VMo2B2 (space group P4/mbm) was studied in DFT-PBEsol, where its unit cell volume (10 atoms) equals 106.2 Å³. Within DFT-r2SCAN, tetragonal In2ScPd3 (space group P4/mmm) is found to have a cell volume V of 106.0 Å³, a number of formula units Z of 1 and a volume per atom of 17.67 Å³. Within DFT-r2SCAN, tetragonal Y2Rh5Al2Sn (space group P4/mbm) is found to have a volume of the unit cell of 339.8 Å³ and a number of atoms in the cell of 20. Within DFT-PBEsol, trigonal InGa5AsP5 (space group P3m1) is found to have a conventional cell volume of 255.9 Å³ and a number of formula units Z of 1. monoclinic La2AlRhO6 (space group P21/c) was studied in DFT-r2SCAN, where its conventional cell volume (20 atoms) equals 233.8 Å³ and its volume per atom equals 11.69 Å³. rhombohedral Mg3B2O2 (space group R-3m) was studied in rev-vdW-DF2, where its unit cell volume (hexagonal axes, Z = 6) equals 401.5 Å³. YAgSb2 (space group P4/nmm) was studied in PET-OMAD-S (machine-learned potential), where its cell volume V equals 187.4 Å³, its number of formula units Z equals 2 and its volume per atom equals 23.43 Å³. tetragonal NaHg2GaTe4 (space group I-42m) was studied in DFT-HSE06, where its volume of the unit cell (16 atoms) equals 558.0 Å³.